Simulation summary

Formula  Space group  Theory  Remark  Result
W3MoSe8  Pmm2  SevenNet-l3i5+D3(BJ) (machine-learned potential)  -  unit cell volume 240.0 Å³; number of formula units Z 1; volume per atom 20.00 Å³
Sr2BaAl  P4mm  r2SCAN-L  -  conventional cell volume 178.3 Å³; number of formula units Z 1; volume per atom 44.57 Å³
BaTi2O5  Cmcm  DFT (r2SCAN)  -  unit cell volume (32 atoms) 411.2 Å³; volume per atom 12.85 Å³
SnSe  R-3m  r2SCAN+rVV10  -  cell volume V (hexagonal axes, 12 atoms) 344.8 Å³
RbBaGdH6  Cc  DFT (r2SCAN)  -  unit-cell volume (36 atoms) 571.7 Å³; volume per atom 15.88 Å³
FeCo7  Pmmm  MEAM (force field)  -  cell volume V (8 atoms) 89.43 Å³
CaAg4P2  Cmmm  SOGGA  -  volume of the unit cell (Z = 2) 244.0 Å³
InSb-IV  Cmcm  r2SCAN+rVV10  -  unit-cell volume (24 atoms) 670.1 Å³
ZrIr2Pd  P4/mmm  vdW-DF-cx  -  volume of the conventional unit cell (4 atoms) 61.71 Å³; volume per atom 15.43 Å³
SrNb2O4  Pbcm  r2SCANh  -  cell volume V (Z = 4) 372.4 Å³; volume per atom 13.30 Å³
B2 ScCu  Pm-3m  MS2  -  conventional cell volume (2 atoms) 33.80 Å³
AlB2-type YB2  P6/mmm  DFT (r2SCAN)  -  unit cell volume (Z = 1) 36.44 Å³
Ca4SeS5  Cm  DFT (r2SCAN)  -  cell volume 460.7 Å³; number of formula units Z 2
PbTa2O6  P4/mmm  DFT (r2SCAN)  -  unit-cell volume (Z = 1) 124.7 Å³
Ca8Pd3Au  P422  SG4  -  unit-cell volume (12 atoms) 326.7 Å³
HfZr5Al2  Pbam  DFT (r2SCAN)  -  unit cell volume 333.3 Å³; number of formula units Z 2
GaAlAsSb  P3m1  DFT (PBEsol)  -  unit cell volume (4 atoms) 102.6 Å³
Pt  Fm-3m  DFT-LDA  -  cell volume 58.73 Å³; number of atoms in the cell 4
cubic Li3Bi  -  PET-MAD-S 1.6 (machine-learned potential)  -  unit-cell volume 299.9 Å³; number of formula units Z 4
Sc2Te3  Fddd  DFT (r2SCAN)  -  volume of the unit cell (Z = 16) 2429 Å³
Dy2Co2Ga  Immm  revTPSS  -  unit-cell volume 174.9 Å³; number of formula units Z 2
AgF  I4/mmm  r2SCAN+rVV10  -  cell volume 120.1 Å³; number of formula units Z 4; volume per atom 15.02 Å³
BaYAuTe3  Pnma  r2SCAN+rVV10  -  volume of the conventional unit cell 759.8 Å³; number of atoms in the cell 24
Ca2Hg5Cd5O10(OH)2Cl2  R3m  HSE06+D3  -  volume of the unit cell (hexagonal axes) 1353 Å³; number of formula units Z 3; volume per atom 16.11 Å³
CdZnSSe  P-6m2  rev-vdW-DF2  -  unit cell volume (8 atoms) 211.3 Å³; volume per atom 26.41 Å³
VZrSnSe6  R3  BEEF-vdW  -  cell volume V (hexagonal axes) 725.0 Å³; number of formula units Z 3
YGe3  Cmcm  DFT (r2SCAN)  -  unit cell volume (Z = 4) 330.7 Å³; volume per atom 20.67 Å³
AgGaSeTe  I212121  DFT (PBEsol)  -  unit cell volume (Z = 4) 431.6 Å³
Be3PbS3Se  P3m1  hybrid DFT (HSE06)  -  cell volume V (8 atoms) 150.1 Å³; volume per atom 18.76 Å³
CsCaCo4P4  P4/mmm  DFT (r2SCAN)  -  unit cell volume 176.0 Å³; number of atoms in the cell 10; volume per atom 17.60 Å³
CdPbF6  R-3  hybrid DFT (HSE06)  doubtful: it relaxed to a cell whose proportions differ from the given one's by over 8%  cell volume (hexagonal axes) 426.6 Å³; number of atoms in the cell 24
Nb4Ru5Ag  C2/m  DFT-LDA  -  unit cell volume (20 atoms) 304.1 Å³